First-principles data

Compound  Space group  Theory  Result
sodium plutonium bromide (Na2PuBr6)  #58  r2SCAN+U  electrons per atom (filled shells, Pu 6d) 2.3; electrons per atom (filled shells, Pu 5f) 4.9; band centre from the valence band top (filled shells, Pu 5f) -1.75 eV; electrons per atom (filled shells, Br 4p) 5.4; band centre from the valence band top (filled shells, Br 4p) -1.16 eV
intermetallic Zr6Rh5Ir  #71  DFT (r2SCAN)  electrons per atom (filled shells, Zr 4d) 2.9; band centre from the Fermi level (filled shells, Zr 4d) -3.09 eV; electrons per atom (filled shells, Rh 4d) 8.3; band centre from the Fermi level (filled shells, Rh 4d) -3.20 eV; electrons per atom (filled shells, Ir 5d) 8.0; band centre from the Fermi level (filled shells, Ir 5d) -3.65 eV
CaScPd2Ga2  P-3m1  DFT (r2SCAN)  electrons per atom (filled shells, Ga 4p) 2.5; band centre from the Fermi level (filled shells, Ga 4p) -2.24 eV
Na2Pb2USe6  C2/m  r2SCAN+rVV10  electrons per atom (filled shells, Pb 6s) 1.9; band centre from the valence band top (filled shells, Pb 6s) -6.69 eV; electrons per atom (filled shells, Pb 6p) 1.6; electrons per atom (filled shells, U 6d) 2.9; electrons per atom (filled shells, U 5f) 2.8; band centre from the valence band top (filled shells, U 5f) -1.05 eV